tetragonal PtCOCl2 [P4_2/m] by r2SCAN+rVV10 -> mean Bader charge (Pt) 0.69 e, mean Bader charge (C) 1.17 e, mean Bader charge (O) -1.16 e, mean Bader charge (Cl) -0.35 e
Mg2Pd6P [Immm] by r2SCAN meta-GGA -> width of hyperbolic range 0.00 eV, mean interband ε2 from 800 to 2500 nm 42